Nb5Pd4P4 [I4/m] was studied in DFT-r2SCAN, where its root mean square Fermi speed equals 0.31 ×10⁶ m/s, its coupling weighted logarithmic mean phonon energy equals 18 meV, its coupling weighted root mean square phonon energy equals 22 meV, its lambda times mean square phonon energy equals 220 meV², its phonon energy below which half of lambda lies equals 17 meV and its highest phonon energy equals 50 meV.
Within DFT-r2SCAN, intermetallic HoRuGa3 [Pm-3m, cubic] is found to have a root mean square Fermi speed of 0.49 ×10⁶ m/s, a coupling weighted logarithmic mean phonon energy of 13 meV, a coupling weighted root mean square phonon energy of 16 meV, a lambda times mean square phonon energy of 110 meV², a phonon energy below which half of lambda lies of 14 meV and a highest phonon energy of 31 meV.
intermetallic Sr2Mg3Zn2 [C2/m, monoclinic] was studied in DFT-r2SCAN, where its root mean square Fermi speed equals 0.57 ×10⁶ m/s, its coupling weighted logarithmic mean phonon energy equals 12 meV, its coupling weighted root mean square phonon energy equals 15 meV, its lambda times mean square phonon energy equals 97 meV², its phonon energy below which half of lambda lies equals 12 meV and its highest phonon energy equals 31 meV.